First-principles data

With r2SCAN meta-GGA, we obtain for LaPt<sub>4</sub>Zn [Cmmm] a formation energy of -0.9 eV atom⁻¹.